Simulation summary

According to r2SCAN, hexagonal titanium(IV) oxide (P6_222) has a unit-cell volume (Z = 3) of 177.2 Å³ and a volume per atom of 19.69 Å³.

According to LDA, trigonal HfBaAs2O8 (P-3) has a unit-cell volume (12 atoms) of 177.3 Å³.

According to HSE06, tetragonal TiHf3O8 (I-42m) has a unit-cell volume of 261.0 Å³ and a number of atoms in the cell of 24.

At the r2SCAN level, tetragonal Yb3SiO5 (I4/mcm) shows a unit-cell volume of 443.2 Å³, a number of formula units Z of 4 and a volume per atom of 12.31 Å³.